rock-salt InAs in Fm-3m by r2SCAN → volume of the conventional unit cell (8 atoms) 183.7 Å³, volume per atom 22.96 Å³
B2NP in P3m1, trigonal by r2SCAN → volume of the conventional unit cell 35.14 Å³, number of atoms in the cell 4, volume per atom 8.785 Å³
C5Hf2NbTa2 in I4/mmm, tetragonal by r2SCAN → volume of the conventional unit cell (Z = 2) 232.5 Å³, volume per atom 11.63 Å³
spinel CoCr2O4 in Fd-3m by optB88-vdW → volume of the conventional unit cell (56 atoms) 576.2 Å³, volume per atom 10.29 Å³